Calculated properties

Task: estimate the DFT (r2SCAN) result for a (110)-oriented surface of L21 Fe$_{2}$TiSi (non-spin-polarized).
Answer: surface energy per unit area 3.03 J/m2

Task: estimate the WC result for Cu$_{3}$In$_{2}$GaO$_{6}$ in P$\bar{3}$m1 (remark: doubtful).
Answer: hole effective mass m$_{h}$* harmonically averaged over directions 2.947 m_e

Q: What does DFT-PBEsol give for N$_\text{O}$ (next to 2 Fe and 1 Nb) in FeNbO$_{4}$ in Cmmm (+2% (001) epitaxial strain ({001} in tetragonal indexing), dopant fraction 1/16) (remark: not the ground state)?
A: The net spin magnetic moment per cell is 17 μ_B and the maximum site-projected spin moment is 3.589 μ_B.

Task: estimate the DFT-PBEsol result for zinc-blende GaP in F-43m.
Answer: G$_{H}$ 53.17 GPa, Young's modulus E in the Hill approximation 131.9 GPa, C$_{11}$ 134.3 GPa, C$_{12}$ 60.04 GPa, C$_{44}$ 67.62 GPa and maximum zone-centre phonon frequency ω$_{max}$ of the modelled cell 359.3 1/cm
When it is measured, the shear modulus is 58 GPa (zincblende, isotropic polycrystal average), the Young's modulus is 142 GPa, the C11 is 141.2 GPa (cubic ZnS structure), the C12 is 62.5 GPa (cubic, single crystal) and the C44 is 70.47 GPa (single crystal, 300 K).